Calculated properties

Compound  Symmetry  Theory  Result
RuIr  P-6m2  r2SCAN  orbital-resolved DOS at EF for Ru 4d (eV⁻¹ per Ru atom) 0.95; orbital-resolved DOS at EF for Ir 5d (eV⁻¹ per Ir atom) 0.71
Mg2Ru2Ge  P4/mbm  r2SCAN  orbital-resolved DOS at EF for Ru 4d (eV⁻¹ per Ru atom) 0.95; orbital-resolved DOS at EF for Ge 4s (eV⁻¹ per Ge atom) 0.007; orbital-resolved DOS at EF for Ge 4p (eV⁻¹ per Ge atom) 0.087
CaRuIr2Ga4  R-3m  r2SCAN  orbital-resolved DOS at EF for Ca 3d (eV⁻¹ per Ca atom) 0.17; orbital-resolved DOS at EF for Ru 4d (eV⁻¹ per Ru atom) 0.73; orbital-resolved DOS at EF for Ir 5d (eV⁻¹ per Ir atom) 0.47; orbital-resolved DOS at EF for Ga 4s (eV⁻¹ per Ga atom) 0.052; orbital-resolved DOS at EF for Ga 4p (eV⁻¹ per Ga atom) 0.17
ScAgAl  P-62m  r2SCAN  orbital-resolved DOS at EF for Sc 3d (eV⁻¹ per Sc atom) 0.58; orbital-resolved DOS at EF for Ag 4d (eV⁻¹ per Ag atom) 0.049; orbital-resolved DOS at EF for Al 3p (eV⁻¹ per Al atom) 0.18
Hf2FeAl3  R-3m  r2SCAN  orbital-resolved DOS at EF for Hf 5d (eV⁻¹ per Hf atom) 1.06; orbital-resolved DOS at EF for Fe 3d (eV⁻¹ per Fe atom) 0.86; orbital-resolved DOS at EF for Al 3p (eV⁻¹ per Al atom) 0.19
Ta4Pd3Se16  C2/m  r²SCAN+rVV10  orbital-resolved DOS at EF for Pd 4d (eV⁻¹ per Pd atom) 0.29; orbital-resolved DOS at EF for Ta 5d (eV⁻¹ per Ta atom) 0.29; orbital-resolved DOS at EF for Se 4p (eV⁻¹ per Se atom) 0.17
La2Pd2Bi  P4/mbm  r²SCAN+rVV10  orbital-resolved DOS at EF for La 5d (eV⁻¹ per La atom) 0.92; orbital-resolved DOS at EF for La 4f (eV⁻¹ per La atom) 0.10; orbital-resolved DOS at EF for Pd 4d (eV⁻¹ per Pd atom) 0.19; orbital-resolved DOS at EF for Bi 6s (eV⁻¹ per Bi atom) 0.020; orbital-resolved DOS at EF for Bi 6p (eV⁻¹ per Bi atom) 0.49
FePt9In2  P4/mmm  r2SCAN  orbital-resolved DOS at EF for Fe 3d (eV⁻¹ per Fe atom) 0.22; orbital-resolved DOS at EF for Pt 5d (eV⁻¹ per Pt atom) 0.72; orbital-resolved DOS at EF for In 5s (eV⁻¹ per In atom) 0.10; orbital-resolved DOS at EF for In 5p (eV⁻¹ per In atom) 0.095